First-principles data

Calculations on Sc in Al at 600 K with DFT-r2SCAN yield a volume added per dissolved atom of 8.39 Å³.